Calculated properties

| compound | space group | functional | result |
|---|---|---|---|
| Ru6TaMo5Ni4 | Fmm2 | DFT-PBEsol | unit-cell volume (64 atoms) 864.8 Å³ |
| TaTiMo2P4 | Pmm2 | DFT (r2SCAN) | conventional cell volume 119.5 Å³; number of atoms in the cell 8 |
| Sc2InGaN4 | Cm | DFT-PBEsol | unit-cell volume 177.6 Å³; number of formula units Z 2 |
| EuYbMg4Bi4 | C2/m | SevenNet-0 (machine-learned potential) | unit-cell volume 629.5 Å³; number of atoms in the cell 20 |
| RbErO2 | R-3m | DFT (r2SCAN) | volume of the conventional unit cell (hexagonal axes, Z = 3) 199.1 Å³ |
| BaMgO2 | P3_121 | DFT (r2SCAN) | unit cell volume (12 atoms) 203.6 Å³ |
| CsAlGeO4 | P2_1 | r2SCAN0 | unit cell volume 478.0 Å³; number of atoms in the cell 28; volume per atom 17.07 Å³ |
| InGaAlP3 | P3m1 | DFT (r2SCAN) | unit cell volume 132.5 Å³; number of atoms in the cell 6 |
| LiMgPd2Sb2 | P-4m2 | DFT (r2SCAN) | unit cell volume (6 atoms) 121.2 Å³; volume per atom 20.20 Å³ |
| Pb4SeS2Te | C2/m | HSEsol | volume of the unit cell 449.5 Å³; number of atoms in the cell 16; volume per atom 28.09 Å³ |
| Ca2PtAu | Amm2 | CHGNet 0.3.0 (machine-learned potential) | cell volume (8 atoms) 196.9 Å³ |
| Cs3(O2)2 | Fdd2 | r2SCAN+rVV10 | cell volume (Z = 8) 1315 Å³; volume per atom 23.48 Å³ |